Simulation summary

* Cu1 F6 Fe1 (space group P2_1/c): r2SCAN+U volume of the conventional unit cell 195.0 Å³, number of formula units Z 2
* Ca1 Se4 Si1 Tl2 (space group I-42m): GGA-PBEsol cell volume V (Z = 2) 427.0 Å³
* Sr4STe3 (space group Cmmm): GGA-PBEsol unit cell volume 538.5 Å³, number of atoms in the cell 16
* Ge2 W1 Zr1 (space group Immm): PET-OMat-S (machine-learned potential) volume of the unit cell 141.7 Å³, number of atoms in the cell 8
* Pb4 S1 Se1 Te2 (space group P2/m): PET-MAD-S 1.6 (machine-learned potential) unit cell volume (8 atoms) 252.6 Å³
* Ag1 Ge2 Ir1 Sr1 (space group I-4m2): HSEsol+SOC conventional cell volume 195.4 Å³, number of formula units Z 2
* La5Si2O12 (space group C2/m): MACE-MPA-0 (machine-learned potential) unit cell volume 552.8 Å³, number of atoms in the cell 38, volume per atom 14.55 Å³
* CaNF (space group P-1): r2SCAN meta-GGA volume of the conventional unit cell 82.62 Å³, number of atoms in the cell 6, volume per atom 13.77 Å³
* Ba1 Cu4 O4 Sr1 (space group I-4m2): PBEsol+U cell volume 307.1 Å³, number of atoms in the cell 20
* L12 CoNi3 (space group Pm-3m): r2SCAN meta-GGA volume of the conventional unit cell (Z = 1) 42.44 Å³
* Cu4 Hg1 (space group I4/m): PET-OMat-S (machine-learned potential) unit cell volume (10 atoms) 137.9 Å³, volume per atom 13.79 Å³
* O8 Sn1 Zr3 (space group Immm): r2SCAN meta-GGA volume of the conventional unit cell 304.7 Å³, number of formula units Z 2
* Ga1 Li1 O6 Sn2 (space group R3): r2SCAN meta-GGA unit-cell volume (hexagonal axes, 30 atoms) 326.1 Å³, volume per atom 10.87 Å³
* Cu2 In2 S3 Te1 (space group C2): HSE06 hybrid DFT cell volume V 377.1 Å³, number of atoms in the cell 16
* Ba2 Mg1 O12 Te3 (space group R-3m): r2SCAN meta-GGA volume of the unit cell (hexagonal axes) 786.8 Å³, number of formula units Z 3
* B2 Cs1 O6 Ta1 (space group Pmn2_1): HSE06 hybrid DFT volume of the unit cell (20 atoms) 293.2 Å³
* Ca2 Li1 Mn2 Na1 O24 P6 V4 (space group P1): r2SCAN+U cell volume 457.6 Å³, number of formula units Z 1
* lithium borocarbide (space group P6_3/mmc): r2SCAN meta-GGA unit-cell volume (Z = 2) 45.54 Å³, volume per atom 7.590 Å³
* ZrTiTe4 (space group P2/m): HSE06+D3(BJ) volume of the conventional unit cell 156.4 Å³, number of atoms in the cell 6
* Ag1 Ba2 Sn2 (space group C2/m): GGA-PBEsol volume of the conventional unit cell (Z = 4) 646.9 Å³, volume per atom 32.34 Å³
* Ga7 Ir10 Sc3 (space group C2/m): r2SCAN meta-GGA unit cell volume (Z = 2) 582.4 Å³
* Si7C (space group P-43m): r2SCAN meta-GGA volume of the unit cell 138.4 Å³, number of formula units Z 1, volume per atom 17.30 Å³
* Mo6 Y1 Zr2 (space group P-3m1): GGA-PBE conventional cell volume (18 atoms) 338.9 Å³
* Al5 Co2 Ir2 Ni1 (space group Cm): HSE06 hybrid DFT unit cell volume 253.1 Å³, number of atoms in the cell 20
* Co4 Lu1 Zr1 (space group F-43m): r2SCAN meta-GGA volume of the conventional unit cell 340.6 Å³, number of atoms in the cell 24
* LaGe2BiO6 (space group R-3m): r2SCAN meta-GGA unit cell volume (hexagonal axes, Z = 3) 556.6 Å³
* Ti1 Zn2 (space group P-62m): SCAN+rVV10 unit cell volume (9 atoms) 130.1 Å³, volume per atom 14.46 Å³
* Er1 Os2 Si2 (space group I4/mmm): r2SCAN meta-GGA unit-cell volume 164.4 Å³, number of formula units Z 2
* Na2AcYS4 (space group P2/m): HSE06 hybrid DFT unit cell volume 200.9 Å³, number of atoms in the cell 8
* C16H24CoN6O12 (space group P-1): r2SCAN+rVV10 unit-cell volume 521.0 Å³, number of formula units Z 1
* Ba2 H6 Mg1 (space group P-3m1): revTPSS volume of the conventional unit cell (9 atoms) 123.9 Å³
* strontium carbonate (space group R3m): MACE-MPA-0 (machine-learned potential) volume of the unit cell (hexagonal axes, 15 atoms) 205.0 Å³